Computed values

- ε-Ti2N: PBEsol basal-plane resistivity due to electron-phonon scattering at 300 K 32.35 μΩ cm, c-axis ρ_e-ph at 300 K 12.39 μΩ cm, electron-phonon coupling constant λ 0.318, electronic mean free path ℓ at 300 K 6.355 nm